According to DFT (r2SCAN), CsNaZn2P2 in P-3m1 has a bulk over shear modulus of 1.44, a longitudinal sound speed of 4.47 km/s, a transverse sound speed of 2.68 km/s, a mean sound speed of 2.97 km/s, a Debye temperature of 307 K and a minimum lattice thermal conductivity of 0.66 W/(m K). At the DFT (r2SCAN) level, Fe$_{3}$Al$_{9}$Si in P6$_{3}$/mmc (remark: metallic, and in good metals electrons carry most of the heat) shows a bulk over shear modulus of 1.38, a longitudinal sound speed of 7.67 km/s, a transverse sound speed of 4.65 km/s, a mean sound speed of 5.14 km/s, a Debye temperature of 639 K and a minimum lattice thermal conductivity of 1.6 W/(m K). At the r2SCAN+rVV10 level, La$_{2}$TeS$_{2}$ in P-3m1 shows a bulk over shear modulus of 2.34, a longitudinal sound speed of 4.23 km/s, a transverse sound speed of 2.21 km/s, a mean sound speed of 2.47 km/s, a Debye temperature of 236 K and a minimum lattice thermal conductivity of 0.50 W/(m K). According to DFT (r2SCAN), Sc$_{2}$ZrFe$_{9}$ in R-3m (remark: metallic, and in good metals electrons carry most of the heat) has a bulk over shear modulus of 1.75, a longitudinal sound speed of 5.89 km/s, a transverse sound speed of 3.36 km/s, a mean sound speed of 3.73 km/s, a Debye temperature of 459 K and a minimum lattice thermal conductivity of 1.2 W/(m K). At the DFT (r2SCAN) level, copper(II) niobate in P-1 shows a bulk over shear modulus of 2.08, a longitudinal sound speed of 5.92 km/s, a transverse sound speed of 3.21 km/s, a mean sound speed of 3.58 km/s, a Debye temperature of 460 K and a minimum lattice thermal conductivity of 1.3 W/(m K). At the DFT (r2SCAN) level, Ni$_{2}$RuZn in P4/mmm (remark: metallic, and in good metals electrons carry most of the heat) shows a bulk over shear modulus of 2.15, a longitudinal sound speed of 5.80 km/s, a transverse sound speed of 3.11 km/s, a mean sound speed of 3.47 km/s, a Debye temperature of 453 K and a minimum lattice thermal conductivity of 1.3 W/(m K). According to DFT (r2SCAN), Ba$_{2}$PtAg$_{2}$ in C2/m (remark: metallic, and in good metals electrons carry most of the heat) has a bulk over shear modulus of 2.49, a longitudinal sound speed of 2.75 km/s, a transverse sound speed of 1.40 km/s, a mean sound speed of 1.57 km/s, a Debye temperature of 149 K and a minimum lattice thermal conductivity of 0.31 W/(m K). According to DFT (r2SCAN), Nb$_{5}$Pt$_{4}$Au in P4/mmm (remark: metallic, and in good metals electrons carry most of the heat) has a bulk over shear modulus of 2.12, a longitudinal sound speed of 5.12 km/s, a transverse sound speed of 2.76 km/s, a mean sound speed of 3.08 km/s, a Debye temperature of 361 K and a minimum lattice thermal conductivity of 0.92 W/(m K).